hexagonal InAl3Te4 [P63mc], n-type conduction
functional: r2SCAN + SOC
remark: The undoped crystal's own electrons and holes change the coefficient by 10 μV/K or more up to 10¹⁸ per cm³ at 900 K, and the second set's often at heavier doping and lower temperature too. Those values hang on the gap, and on giving electrons and holes the same relaxation time. r2SCAN usually makes a gap too narrow. HSE06 gives these bands a gap of 1.27 eV
S (600 K, doping 1e+18 cm⁻³): -637 uV/K
S (600 K, doping 1e+19 cm⁻³): -440 uV/K
S (600 K, doping 1e+20 cm⁻³): -249 uV/K
S (600 K, doping 1e+21 cm⁻³): -96 uV/K